Calculated properties

Within HSE06 + SOC, holes in CdSnAsP in Cc is found to have a highest power factor over relaxation time (with a coefficient of at least 100 microvolt per K, 300 K) of 7.6 ×10¹⁰ W/(m K² s) and a highest power factor over relaxation time (with a coefficient of at least 100 microvolt per K, 600 K) of 29 ×10¹⁰ W/(m K² s).